Calculated properties

When FeNaO$_6$Y$_2$ [R-3] is calculated with DFT (PBEsol), the conventional cell volume (hexagonal axes, 30 atoms) is 348.5 Å³ and the volume per atom is 11.62 Å³. We ran r2SCAN+SOC on GaSc$_3$Zn$_2$ [P4/mmm] and found that its unit cell volume is 111.0 Å³ and its number of atoms in the cell is 6. When La$_2$NbO$_8$Ta [Cm] is calculated with DFT (PBEsol), the volume of the conventional unit cell is 323.1 Å³ and the number of atoms in the cell is 24. We ran HSE06 hybrid DFT on HfZr2C2 [Immm] and found that its conventional cell volume (Z = 2) is 153.1 Å³. We ran PBE+D3(BJ) on Sb$_2$Se$_3$ [Pnma] and found that its unit cell volume is 527.3 Å³ and its number of formula units Z is 4. When Ga$_2$Mg$_8$Pd [C2/m] is calculated with r2SCAN meta-GGA, the cell volume V is 434.1 Å³ and the number of formula units Z is 2. When chalcopyrite As$_2$CdSn [I-42d] is calculated with r2SCAN+rVV10, the volume of the unit cell (16 atoms) is 447.4 Å³. When AuC$_2$Ti$_4$Zn [P-6m2] is calculated with r2SCAN meta-GGA, the cell volume (Z = 1) is 110.1 Å³ and the volume per atom is 13.76 Å³. We ran MACE-MPA-0 (machine-learned potential) on LaO$_4$Ta [P-4m2] and found that its cell volume is 75.76 Å³, its number of atoms in the cell is 6 and its volume per atom is 12.63 Å³. We ran WC on O$_5$VW [I4mm] and found that its cell volume V (14 atoms) is 229.5 Å³. We ran SevenNet-l3i5 (machine-learned potential) on C$_3$Si$_5$Sn$_2$ [Imm2] and found that its cell volume V is 317.8 Å³ and its number of formula units Z is 2. When AsMnO$_3$ [I4mm] is calculated with rev-vdW-DF2, the unit cell volume is 237.0 Å³, the number of formula units Z is 4 and the volume per atom is 11.85 Å³.